Computed values

According to PBEsol+DMFT, tetragonal Ni3Pt4Co (I4/mmm) (at 4.5 GPa) has a largest lasting moment of a d shell in the paramagnet of 1.293 μB, a largest instantaneous moment of a d shell of 1.804 μB and a mass enhancement of the quasiparticles of 1.943.
According to PBEsol+DMFT, PtNi2 (P-3m1) has a largest lasting moment of a d shell in the paramagnet of 0.424 μB, a largest instantaneous moment of a d shell of 1.056 μB and a mass enhancement of the quasiparticles of 2.352.
At the PBEsol+DMFT level, TiIrGa (P63/mmc) shows a largest lasting moment of a d shell in the paramagnet of 0.186 μB, a largest instantaneous moment of a d shell of 1.572 μB and a mass enhancement of the quasiparticles of 1.165.
At the PBEsol+DMFT level, rhombohedral AgCo (R-3m) (at 8 GPa) shows a largest lasting moment of a d shell in the paramagnet of 1.316 μB, a largest instantaneous moment of a d shell of 1.755 μB and a mass enhancement of the quasiparticles of 4.384.